Calculated properties

According to r²SCAN, ScNi2In (Fm-3m) has a r2SCAN electron-phonon resistivity at room temperature in the lowest-resistivity direction of 14.39 micro-ohm cm and a ρ_ph(300 K) × density of 110.0 μΩ cm g/cm³. According to PET-OMat-S (machine-learned potential), Ba4MgTe5 (R-3m) has a softest optical mode frequency at q = 0 (negative if unstable) of 31.05 cm⁻¹. At the GGA-PBEsol level, NiTaP2 (nickel tantalum phosphide) (P6_3/mmc) shows an elastic stiffness constant C33 of 389.5 GPa, an elastic stiffness constant C44 of 149.0 GPa, a Poisson's ratio (Voigt–Reuss–Hill average) of 0.267, a longitudinal wave velocity of the polycrystalline aggregate of 6.197 km s⁻¹, a transverse sound velocity v_t of the polycrystalline aggregate of 3.494 km s⁻¹ and an elastic-constant Debye temperature T_D of 483.8 K. According to r²SCAN, Ba3CaIrO6 (barium calcium iridium oxide) (R-3c) has an E above hull of 0.0 meV per atom, a cohesion energy of 5.46 eV per atom, a theoretical density of 6.90 g/cm^3 and a formation energy with SOC of -2.527 eV per atom. At the r²SCAN level, LuN (lutetium nitride) (Fm-3m) shows a vibrational free energy at 50 K of 54 meV per atom, a vibrational free energy at 100 K of 52 meV per atom, a vibrational free energy at 200 K of 40 meV per atom, a vibrational free energy at 298 K of 19 meV per atom, a vibrational free energy at 600 K of -82 meV per atom and a vibrational free energy at 1000 K of -272 meV per atom. According to r2SCAN with HSE06 band edges, Mg vacancy in Rb4Mg3H10 (Cmce) (site 4a at 0 0 0) has a transition level (+2/0) above E_v of 1.95 eV, a transition level (+2/0) below E_c of 2.51 eV, a transition level (0/-2) above E_v of 2.95 eV and a transition level (0/-2) below E_c of 1.52 eV. At the r²SCAN level, SrAl2C2 (strontium aluminum carbide) (P-3m1) (calculated at 600 K) shows a lattice thermal conductivity κ_L of 9.0 W m-1 K-1, a lattice thermal conductivity without isotope scattering of 9.1 W m-1 K-1, a polycrystalline lattice thermal conductivity (100 nm grain size) of 6.1 W m-1 K-1, a lattice heat diffusivity of 3.3 mm²/s, an isochoric heat capacity per unit volume of 2.71 MJ/(m³ K) and an anharmonic phonon line width in % of frequency (heat-capacity-weighted average) of 2.1. According to r2SCAN + spin-orbit coupling, Ti2MoCo6Ni3 intermetallic (R3m) has a Ni orbital moment for magnetization along the c axis of 0.012 μ_B. According to r²SCAN, V3Re5 intermetallic (P4/mmm) has a basal-plane resistivity due to electron-phonon scattering at room temperature of 15.95 micro-ohm cm, a phonon-limited electrical resistivity ρ_c at room temperature of 23.59 micro-ohm cm, an e-ph coupling constant of 0.623 and a conduction-electron mean free path at room temperature of 4.900 nm. According to r2SCAN+rVV10, a (0001)-oriented surface of SrIn3 intermetallic (P6_3/mmc) has an E_surf of 0.75 J/m^2. According to r²SCAN, Cs3AgF7 (cesium silver fluoride) (P4/mbm) has a formation enthalpy of -2.18 eV per atom. According to r²SCAN, Y3IrPt2In2Sn (Amm2) has a formation enthalpy of -1.05 eV per atom. According to r²SCAN, Ba2CaO3 (barium calcium oxide) (P-3m1) has a shear elastic modulus of 42.1 GPa, a modulus of elasticity in tension of 108 GPa, a Poisson's ratio (μ) of 0.29, a theoretical density of 5.39 g/cm^3, a bulk modulus of elasticity of 83.8 GPa and a universal anisotropy factor A_U of 0.11. According to r2SCAN with HSE06 band edges, Tb on Cd's site in CdZn3O4 (Pmn21) (remark: further charges may be stable; 4f levels left out) has a donor level (+1/0) above E_v of 1.96 eV and a donor level (+1/0) below E_c of 0.02 eV. At the r²SCAN level, Lu2Cu(SO4)2(TeO3)2 (P-1) shows a specific heat c_v at 298 K of 0.386 kJ/(kg K). According to r²SCAN, a substitutionally disordered alloy of Nb2.25Zr0.75Zn3N (Fd-3m) has a formation enthalpy of -0.67 eV per atom. At the r2SCAN+rVV10 level, Tl3CaPu2S6 (thallium calcium plutonium sulfide) (C2/m) shows an E above hull of 3 meV per atom, a cohesion energy of 4.43 eV per atom, a theoretical density of 7.00 g/cm^3 and a formation energy with SOC of -1.467 eV per atom. At the r2SCAN+rVV10 with HSE06 band edges level, 1L-PdSe2 contacted by IrO2 (110) (remark: this method failed a lab check: a barrier's change between two contacts, against spectra) shows a barrier height Φ_Bn of 1.291 eV and a barrier height Φ_Bp of 0.954 eV. At the r²SCAN level, Ti3GaC (Cmcm) shows a shear elastic modulus of 115 GPa and a modulus of elasticity in tension of 278 GPa. At the r2SCAN+rVV10 level, Rb2MgBr4 (rubidium magnesium bromide) (I4/mmm) shows a formation enthalpy of -1.88 eV per atom. At the r2SCAN+rVV10 level, Nb4N5 (001) (I4/m) on Cu (100) (Fm-3m) shows a work of separation of 1.88 J/m^2, a smallest cross-interface atomic separation of 2.00 Å and a ΔΦ (Nb4N5 relative to Cu) of -1.51 eV. According to GGA-PBEsol, a neutral nickel vacancy defect in La2RhNiB2N2 (P-4m2) (pure-element reservoirs, 32-atom supercell) has a defect formation energy of 2.27 eV. According to r2SCAN+U, CeTa3O9 (cerium tantalum oxide) (C2/m) has a maximum sphere-projected spin moment of 0.94 μ_B. In the lab, the interface of InP with GaAs shows a conduction band offset of 0.43 eV (in size). At the r2SCAN+rVV10 with HSE06 band edges level, an InP (111)A (F-43m)/GaAs (111)B (F-43m) junction, coincidence cell 3 shows a valence band offset of InP with respect to GaAs of -0.313 eV and a conduction band offset of InP with respect to GaAs of -0.237 eV.